DFT results

| formula | symmetry | method | remark | net moment per formula unit [μB] |
|---|---|---|---|---|
| Ni2LuSi | P6_3/mmc | r2SCAN | - | 0.00 |
| BeBa3S4 | I-43m | HSE06 | - | 0.00 |
| CdMn3O4 | R-3m | LDA+U | - | 0.00 |
| MnNiSe2S2 | Cm | GAM | another spin order may be lower | 2.79 |
| FeCo | Cmme | PBE | another spin order may be lower | 4.30 |
| Co5Fe | P-62m | HSE06 | doubtful: the cell isn't fully relaxed | 13.20 |
| Al9Pt3Ca2 | Cmcm | r2SCAN | - | 0.00 |
| Cu4KAsS4 | P2_1 | PBE | - | 0.00 |
| Al4Co2Mn | R-3m | PBEsol | not the ground state | 3.06 |
| Mo3PN4 | P3m1 | r²SCAN+rVV10 | the magnetic order is undecided | 0.00 |
| Nb2S | C2/m | r2SCAN | - | 0.00 |
| YbIn2O7B2 | C2 | r2SCAN | - | 0.41 |